Computed values

## WTb3B7 in Cmcm, No. 63, negative charge carriers (e⁻)
HSE06 results
S (600 K, doping 1e+18 cm⁻³): -9 uV/K
S (600 K, doping 1e+19 cm⁻³): -10 uV/K
S (600 K, doping 1e+20 cm⁻³): -17 uV/K
S (600 K, doping 1e+21 cm⁻³): -46 uV/K

## Bi2Te2O7 in C2/m, No. 12, p-type conduction
HSE06+SOC results
S (600 K, doping 1e+18 cm⁻³): 712 uV/K
S (600 K, doping 1e+19 cm⁻³): 513 uV/K
S (600 K, doping 1e+20 cm⁻³): 315 uV/K
S (600 K, doping 1e+21 cm⁻³): 122 uV/K